First-principles data

Within r²SCAN+U, at 300 K with vibrations, perovskite CaCrO₃ is found to have a r2SCAN+U volume at 300 K including vibrational effects of 10.62 Å^3/atom.